When intermetallic Zr$_2$Rh$_2$GaAl (P-6m2, no. 187) is calculated with HSE06, the volume of the conventional unit cell is 98.32 Å³ and the number of formula units Z is 1.

We ran r2SCAN on intermetallic TiCoPdCu (P4mm, no. 99) and found that its volume of the conventional unit cell (Z = 1) is 52.96 Å³.